| Compound | Space group | Theory | Unit cell volume [Å³] | Number of atoms in the cell | Volume per atom [Å³] |
|---|---|---|---|---|---|
| orthorhombic AlYSi | #63 | r2SCAN meta-GGA | 235.3 | 12 | 19.61 |